DFT results

1. Y2HfTiN2O4 in C2: mBEEF cell volume V 244.8 Å³, number of formula units Z 2, volume per atom 12.24 Å³
2. monoclinic Ti4Si3Ge in P2/m, #10: PET-OMat-S (machine-learned potential) volume of the conventional unit cell 120.9 Å³, number of formula units Z 1
3. orthorhombic Y4NS3 in Cmmm, #65: MS-B86bl volume of the conventional unit cell (Z = 2) 315.9 Å³
4. orthorhombic In4Pd2SrBa in Amm2, #38: DFT-r2SCAN unit cell volume 415.8 Å³, number of formula units Z 2, volume per atom 25.99 Å³
5. GdFeO3-type AlErO3: DFT-r2SCAN unit cell volume 199.8 Å³, number of formula units Z 4
6. monoclinic HfLiCsBr4Cl2 in C2, #5: DFT-r2SCAN conventional cell volume 645.0 Å³, number of formula units Z 2, volume per atom 35.83 Å³
7. trigonal CoNb2 in P-3m1, #164: WC unit cell volume (6 atoms) 90.80 Å³
8. orthorhombic InCuSSe in I2_12_12_1, #24: DFT-PBEsol cell volume 357.6 Å³, number of formula units Z 4
9. hexagonal InTe in P6_3/mmc, #194: PBE+D3(BJ) unit cell volume (Z = 4) 282.0 Å³
10. rhombohedral ScHI2 in R3m, #160: PET-OMat-S+D3(BJ) (machine-learned potential) unit-cell volume (hexagonal axes) 275.0 Å³, number of formula units Z 3
11. NaAlSnPbO6 in R3: MACE-MPA-0 (machine-learned potential) volume of the conventional unit cell (hexagonal axes) 368.3 Å³, number of formula units Z 3, volume per atom 12.28 Å³
12. tetragonal VTlCsF2Br4 in I-4m2, #119: DFT-PBEsol cell volume V 520.5 Å³, number of atoms in the cell 18
13. YMg2B6 in Pmma: DFT-r2SCAN volume of the conventional unit cell 187.0 Å³, number of atoms in the cell 18, volume per atom 10.39 Å³
14. cubic PdPtHfY in F-43m, #216: optB86b-vdW unit cell volume (16 atoms) 309.8 Å³
15. rutile WO2: PET-OMAD-S (machine-learned potential) unit cell volume (Z = 2) 65.88 Å³
16. CsLuCuSe3 in Cmcm: r²SCAN+rVV10 unit-cell volume 661.7 Å³, number of formula units Z 4
17. monoclinic Ti2Hf3N5 in C2/m, #12: PET-MAD-S 1.6 (machine-learned potential) cell volume 217.5 Å³, number of formula units Z 2
18. tetragonal Sn2ZrGeO8 in I-4, #82: DFT-PBEsol unit-cell volume (Z = 2) 261.3 Å³, volume per atom 10.89 Å³
19. tetragonal Rh2V in I4/mmm, #139: DFT-r2SCAN conventional cell volume 81.25 Å³, number of formula units Z 2
20. InGa6P4Sb3 in Cm: MACE-MPA-0 (machine-learned potential) volume of the unit cell 704.4 Å³, number of atoms in the cell 28
21. monoclinic HfGa4O8 in C2/m, #12: GFN1-xTB (tight binding) unit cell volume (26 atoms) 317.1 Å³, volume per atom 12.19 Å³
22. hexagonal Ta7Cu3O19 in P6_3/m, #176: DFT-r2SCAN cell volume 679.2 Å³, number of formula units Z 2
23. orthorhombic In2BSbAs2 in Imm2, #44: PET-OMat-S (machine-learned potential) unit-cell volume 303.8 Å³, number of formula units Z 2, volume per atom 25.31 Å³
24. orthorhombic TiGeSi in F222, #22: TM volume of the conventional unit cell 350.0 Å³, number of formula units Z 8, volume per atom 14.58 Å³
25. Rh: DFT-PBEsol conventional cell volume 54.48 Å³, number of atoms in the cell 4
26. tetragonal NiMnSi4 in P4/mmm, #123: PET-OMat-S (machine-learned potential) conventional cell volume (Z = 1) 78.19 Å³
27. trigonal Pt5RhY2 in P-3m1, #164: DFT-r2SCAN cell volume V 817.4 Å³, number of formula units Z 6
28. V6Mo3ZnW2 in Immm: DFT-HSE06 unit-cell volume (Z = 2) 338.3 Å³
29. Hf3ZrTi2N6 in Pm: DFT-PBEsol cell volume (Z = 1) 129.6 Å³
30. monoclinic Ca3SrSiTe2 in C2, #5: r²SCAN+rVV10 unit cell volume 842.2 Å³, number of formula units Z 4, volume per atom 30.08 Å³
31. orthorhombic Ga4AsSb3 in Fmm2, #42: MACE-MPA-0 (machine-learned potential) conventional cell volume 903.5 Å³, number of formula units Z 4
32. MgZnSSe in P3m1: DFT (LDA) unit-cell volume 174.7 Å³, number of atoms in the cell 8